DFT results

According to HSE06, PbGe2S3 [Ama2, #40] has a computed bandgap energy of 0.93 eV.

At the HSE06 level, Cs2AgGaCl6 [Fm-3m, #225] shows a computed bandgap energy of 2.31 eV.